Calculated properties

* CsLu7Se11 [Cmce]: vdW-DF3-opt2 cell volume (Z = 8) 4248 Å³